| crystal | space group | system | functional | remark | result | measured |
|---|---|---|---|---|---|---|
| rhombohedral Al4 Cd1 S1 Sb4 | R3m | - | r²SCAN+rVV10 and r²SCAN | - | maximum thickness-shear-mode (TSM) coupling coefficient k² 0.0 %; maximum e31,f 0.08 C/m²; highest figure of merit for piezoelectric energy harvesting 0.1 GPa | - |
| orthorhombic Ag2 Ba2 O2 Se2 Zn1 | Cmce | - | r²SCAN + spin-orbit coupling | - | undoped Seebeck coefficient at 900 K in the density-of-states scattering model -805 μV/K | - |
| tetragonal As2 Au1 Ge1 | I4̄2d | - | r2SCAN meta-GGA | - | ΔEf 0.03 eV atom⁻¹ | - |
| Cs2CaTe2 | Ibam | - | r²SCAN+rVV10 | - | me* (DOS) 0.31 m₀; effective density of states in the conduction band at 300 K 4.4e+18 cm^-3; energy offset of the second conduction band from the first 0.50 eV; mh* 1.3 m₀; hole density-of-states effective mass 1.4 m₀; Nv at 300 K 4.2e+19 cm^-3 | - |
| triclinic H8 I10 In8 N1 P1 | P1 | - | a fit to the RPA's screening (on r²SCAN's bands) | - | screening parameter μ 1.11 Å⁻¹ | - |
| zinc-blende CdS | F-43m | +3% shear strain between [110] and [001] | DFT (PBEsol) | - | lowest q = 0 optical phonon frequency ν_opt (minus sign if imaginary) 231.8 cm-1; isotropic average of the lattice thermal conductivity tensor at 300 K 14.63 W/mK; lattice thermal conductivity (κxx + κyy + κzz)/3 at 300 K with one isotope per element 15.39 W/mK | unstrained CdS (P63mc): thermal conductivity = 0.2 W/(cm K), or 20 W/(m K) (300 K) |
| nickel-aluminum-phosphorus glass (80 at.% Ni, 14 at.% Al and 6 at.% P) | - | - | r2SCAN meta-GGA | a learned potential made the glass; some cells are partly ordered | density ρ 7.90 g cm⁻³ | - |
| CuV(PO4)2 | P21/m | - | r2SCAN meta-GGA | - | ΔEf -2.15 eV atom⁻¹ | - |